Calculations on P diffusing interstitially in polar orthorhombic hafnium oxide (Pca21, no. 29) (q = +5) with HSE06 yield a [0 0 1] migration barrier of 1.65 eV.